First-principles data

| crystal | symmetry | case | method | band gap in PBE [eV] |
|---|---|---|---|---|
| Nb2TaO3 | P4/mmm, #123 | compare: mixture | DFT-PBE | 0.00 |